Computed values

Within DFT-r2SCAN, Li2BaEr4Te6 in R3m is found to have a ratio of the second-largest to the largest principal plasma energy of 1, an integrated solar absorptance A<sub>sol</sub> of an optically flat surface of 56 %, a daylight transmittance at a film thickness of 10 nm of 78 %, a localised surface plasmon Q factor (−ε<sub>1</sub>/ε<sub>2</sub>) for 633 nm light of 0.00, a reflectance R at λ = 633 nm of 22 % and a reflectance difference between polarizations at 633 nm of 9 points.